Simulation summary

At the PBEsol+DMFT level, tetragonal CaCo<sub>2</sub>Si<sub>2</sub> (I4/mmm) ((001) in-plane biaxial strain of -2.4%) shows a Sommerfeld coefficient of 5.000 mJ/(mol K²). At the DFT (r2SCAN) level, tetragonal ScNbSi<sub>2</sub>O<sub>8</sub> (I-4m2) shows a phonon contribution to the entropy (T = 50 K) of 4 J/(mol K), a phonon contribution to the entropy (T = 100 K) of 25 J/(mol K), a phonon contribution to the entropy (T = 200 K) of 95 J/(mol K), a phonon contribution to the entropy (T = 298 K) of 163 J/(mol K), a phonon contribution to the entropy (T = 600 K) of 326 J/(mol K) and a phonon contribution to the entropy (T = 1000 K) of 467 J/(mol K). At the DFT (r2SCAN) level, tetragonal La<sub>2</sub>Ni<sub>4</sub>SnAs<sub>3</sub> (P-4m2) shows a formation energy relative to the convex hull of 71 meV per atom, a cohesive energy of the solid of 4.65 eV/atom, a D(E<sub>F</sub>) of 0.55 per eV per atom, a bare Sommerfeld coefficient of 12.9 mJ/(mol K²), a ρ<sub>calc</sub> of 8.01 g cm⁻³ and a heat of formation with spin-orbit effects included of -0.818 eV/atom. According to PET-MAD, harmonic, on a structure that the potential relaxed and DFT didn't, orthorhombic Ir<sub>3</sub>Pt<sub>2</sub>P<sub>2</sub> (Cmcm) has a MLIP ratio of the top to the bottom of the first phonon gap (1 if gapless) of 1.44, a ZPE (MLIP) of 34.8 meV per atom and a vibrational contribution to the entropy at T = 298 K (ML potential) of 229.6 J/(mol K). According to DFT (r2SCAN), rhombohedral Sc<sub>3</sub>Mn<sub>7</sub>B<sub>2</sub> (R-3m) has a formation energy relative to the convex hull of 72 meV per atom, a cohesive energy of the solid of 4.15 eV/atom, a D(E<sub>F</sub>) of 0.61 per eV per atom, a bare Sommerfeld coefficient of 17.2 mJ/(mol K²) and a ρ<sub>calc</sub> of 5.41 g cm⁻³. According to DFT (r2SCAN), monoclinic Rh<sub>2</sub>Al<sub>9</sub> (P2<sub>1</sub>/c) has a phonon contribution to the entropy (T = 50 K) of 14 J/(mol K), a phonon contribution to the entropy (T = 100 K) of 69 J/(mol K), a phonon contribution to the entropy (T = 200 K) of 190 J/(mol K), a phonon contribution to the entropy (T = 298 K) of 283 J/(mol K), a phonon contribution to the entropy (T = 600 K) of 463 J/(mol K) and a phonon contribution to the entropy (T = 1000 K) of 601 J/(mol K). According to DFT (r2SCAN), VPd12Ag3 (P4/mmm) has a formation energy relative to the convex hull of 25 meV per atom, a cohesive energy of the solid of 4.01 eV/atom, a D(E<sub>F</sub>) of 1.07 per eV per atom, a bare Sommerfeld coefficient of 40.3 mJ/(mol K²) and a ρ<sub>calc</sub> of 11.27 g cm⁻³. According to DFT (r2SCAN), Zr2AlB6 (R-3m) has a linear CTE α<sub>avg</sub> (300 K) of 6.569 ppm/°C, an average Grüneisen parameter at room temperature of 1.592, a C<sub>P</sub>(T = 300 K) of 147.24 J/(mol K) and an entropy at 298.15 K of 114.21 J/(mol K).